r²SCAN with HSE06 band edges run on LaS on ZnO(0001) (remark: this method failed its lab check) finished: Schottky barrier height for electrons = 0.44 eV, Schottky barrier height for holes = 2.06 eV
DFT (r2SCAN) run on Ba3SrRu2O9 (space group C2/c), at a temperature of 300 K finished: cutoff frequency for 50% of the phonon heat transport = 59 1/cm, cutoff frequency for 90% of the phonon heat transport = 470 1/cm
DFT (r2SCAN) run on ScRhPtSn (space group F-43m) finished: dNN(Rh–Sn) = 2.81 angstrom, dNN(Sc–Pt) = 2.81 angstrom, dNN(Sc–Rh) = 2.81 angstrom
hybrid DFT (HSE06) run on SrMgGe2O6 (space group C2/c) finished: theoretical direct gap Eg^dir = 5.23 eV, theoretical Eg (with SOC) = 5.21 eV
r²SCAN+rVV10 run on BiInO3 (bismuth indate) (space group R3c), (0001) facet (remark: may be polar) finished: surface energy σ = 1.31 J/m²
DFT (r2SCAN) run on Fe-B-W metallic glass (14 at.% B and 7 at.% W, balance Fe) (remark: a learned potential made the glass) finished: harmonic vibrational heat capacity per unit mass at 100 K = 0.202 J/g·K, harmonic vibrational heat capacity per unit mass at 150 K = 0.283 J/g·K, harmonic vibrational heat capacity per unit mass at 200 K = 0.330 J/g·K, harmonic vibrational heat capacity per unit mass at 250 K = 0.358 J/g·K, harmonic vibrational heat capacity per unit mass at room temperature = 0.375 J/g·K, harmonic vibrational heat capacity per unit mass at 400 K = 0.396 J/g·K
r²SCAN+U run on ZrVO4 (space group P2/c), V 2p3/2 core level finished: core-level-to-VBM binding energy difference = 516.32 eV
HSE06 + spin-orbit coupling run on YAgSn2Se4 (space group P2/m), electron carriers finished: maximum power factor per unit relaxation time (PF/τ) for Seebeck magnitudes ≥ 100 μV/K at room temperature = 13 ×10¹⁰ W/(m K² s)
DFT (r2SCAN) run on BaAm(PO4)2 (space group C2/c) finished: Js = 0.38 T
r²SCAN+rVV10 run on HgGaAlSe2S2 (space group C2) finished: unsigned quadrupole coupling constant (QCC) of S = 13.8 MHz, highest NQR transition frequency for S = 7.23 MHz
DFT (r2SCAN) run on Cs2GeTe3 (space group C2/m) finished: theoretical band-gap energy = 0.60 eV
r²SCAN+rVV10 run on Fe(110) bonded to rutile-type SiO2(100) (remark: this method failed a lab check: a work of adhesion's change between two substrates) finished: interface separation energy = 0.78 J/m², work of adhesion (capped at twice the metal surface energy) = 0.78 J/m², contact angle = 137 °; vs experimental value: Fe on SiO2: work of adhesion = 0.913 J/m² (1873 K, liquid metal, in H2, sessile drop)
DFT (r2SCAN) run on BaPu(PO4)2 (space group C2/m) finished: distance to the convex hull = 54 meV/atom, cohesive energy per atom = 5.89 eV/atom, density ρ = 5.16 g cm⁻³, DFT+SOC formation energy = -3.003 eV/atom
DFT (r2SCAN) run on VMnP (space group Pnma), (1 1 2) facet finished: WF = 4.19 eV
hybrid DFT (HSE06) run on Sr3ZnN (space group Pm-3m) finished: theoretical band-gap energy = 0.00 eV
DFT (r2SCAN) run on GaSeS (space group P1) (remark: doubtful) finished: direction-averaged hole mass mh (harmonic mean) = 1.640 m_e